We ran r²SCAN on Sn₄PtPd₁₅ in P4/mmm and found that its mean Pd Bader volume is 15.8 Å³, its mean Pt Bader volume is 17.5 Å³ and its mean Sn Bader volume is 15.4 Å³.